Q: What does r2SCAN give for the vanadium oxide V5O6 (space group P3_112, #151)?
A: The unit cell volume is 333.0 Å³ and the number of formula units Z is 3.

Q: What does r2SCAN+rVV10 give for palladium(II) disulfate (space group Cmcm, #63)?
A: The unit cell volume (Z = 4) is 512.4 Å³.

Task: estimate the PBEsol result for the iridium indium sulfide IrInS4 (space group P2/m, #10).
Answer: cell volume V (6 atoms) 112.9 Å³

Task: estimate the revPBE0 result for GeOSr3 (space group Imma, #74).
Answer: unit cell volume (20 atoms) 524.9 Å³ and volume per atom 26.24 Å³